First-principles data

FeZnSn2O6 (space group R3)
functional: r2SCAN
volume per atom: 12 Å^3/atom

AcCs$_2$LaSe$_4$ (space group P2/m)
functional: HSE06
volume per atom: 38 Å^3/atom

GeSi (space group C2/m)
functional: r2SCAN
volume per atom: 22 Å^3/atom

ZrMn3 (space group R-3m)
functional: r2SCAN
volume per atom: 16 Å^3/atom

Fe2GeO5 (space group Cc)
functional: r2SCAN
volume per atom: 10 Å^3/atom

SrZn (space group Cmcm)
functional: r2SCAN
volume per atom: 31 Å^3/atom

CuRh$_5$Se$_8$ (space group F$\bar{4}$3m)
functional: r2SCAN
volume per atom: 20 Å^3/atom

AlCu$_3$Ge$_4$Sr$_2$ (space group P$\bar{4}$m2)
functional: r2SCAN
volume per atom: 19 Å^3/atom